VMo2 in P-3m1 by hybrid DFT (HSE06) (remark: doubtful: it includes the strain energy of another functional's geometry) → total energy with respect to the I4/mmm structure 23.82 meV/atom